Calculated properties

When Ir₅TiP (P4/mmm) is calculated with DFT-PBEsol, the lowest optical-branch frequency at the BZ center (negative for an imaginary mode) is 106.2 cm-1.

When AlFeLa₂O₆ (I4/m) (ε_biax = +3% in the (001) plane) is calculated with SevenNet-0 (machine-learned potential) (remark: not the ground state), the lowest optical-branch frequency at the BZ center (negative for an imaginary mode) is -124.2 cm-1.